Simulation summary

[PBEsol+DMFT at 600 K with a fixed double counting] A-site-ordered perovskite BaLaCo2O6 (P4/mmm), double counting: fixed, kelvin: 600: magnetic-ion PDOS normalized to the total DOS at the poorer DMFT gap edge (0 when the gap is absent or determined by a wide band) = 0.0 %
[DFT (PBE)] Sc2ZrO4S (P63/mmc): V/N = 12.8 A^3/atom
[DFT (PBE)] zirconium oxide (ZrO2) (Pca21), point defect S_{O} (3-fold site), 1 in every 16 substituted (remark: doubtful: it includes the strain energy of another functional's geometry): substitution energy = 4.57 eV
[DFT (PBEsol)] zinc-blende cadmium(II) telluride (F-43m), P = 1.5 GPa: direction-averaged hole mass mh (harmonic mean) = 0.147 m₀, arithmetic mean of the Voigt and Reuss shear moduli = 13.27 GPa, aggregate Young's modulus Y (VRH) = 36.48 GPa, elastic stiffness c11 = 58.95 GPa, elastic stiffness c12 = 43.19 GPa [observed: CdTe (F-43m) at ambient pressure: shear modulus = 14 GPa (polycrystal, 298 K), Young's modulus = 38.4 GPa; CdTe (cubic, F-43m) at ambient pressure: C12 = 36.5 GPa (single crystal, 300 K, ultrasonic or resonance frequency); CdTe (zinc blende, F-43m) at ambient pressure: C11 = 53.3 GPa; CdTe (zincblende, F-43m) at ambient pressure: hole mass = 0.66 m_e]
[Boltzmann equation in PET-MAD, on a structure that the potential relaxed and DFT didn't] PtSiS (Pca21), temperature: 300: coherence (tunnelling) conductivity normalised to total κL at 300 K (BTE, MLIP force constants) = 0.0 %, 4ph share of the total scattering rate of heat-carrying phonons at 300 K (phonon BTE with an ML potential) = 4 %, MLIP-BTE mean free path Λ50 at 50% thermal conductivity accumulation at 300 K = 184.6 nm
[r2SCAN meta-GGA] HgPb (P4/mmm): computed E_gap = 0.00 eV
[r2SCAN+rVV10] BaPdAl (P4/nmm): net magnetization = 0.00 μB per atom
[a search for surface states (r2SCAN+rVV10)] LISe (LiInSe2) (R-3m), face: (1 0 4), atoms: as cut: computed part of the energy gap Eg taken up by surface states = 0.25 eV, computed in-gap extent of occupied surface states above the bulk VBM = 0.01 eV, computed energy depth to which empty surface states extend into the bandgap = 0.24 eV
[r2SCAN meta-GGA] Mn6FeCuGe (Pmn21): net magnetization = 0.00 μB per atom
[spline MEAM (force field)] wolfram (W) (Im-3m), under biaxial strain of -2% in the (001) plane: ΔE vs. the undeformed cell = 24.27 meV per atom, mean in-plane stress σ∥ (positive = tensile) = -12.30 GPa
[r2SCAN meta-GGA] corundum-type Mg4Ta2O9: ε∞ = 3.59, frequency of the lowest Γ-point optical mode = 77 1/cm, frequency of the highest optical mode at the Γ point (LO–TO splitting included) = 818 1/cm
[r2SCAN meta-GGA] Ho3Mg2Sb4 (R-3m): crystallographic density Dx = 6.84 g/cm3, formation energy ΔEcp relative to the most competing phases = 27 meV per atom, N(EF) = 0.19 per eV per atom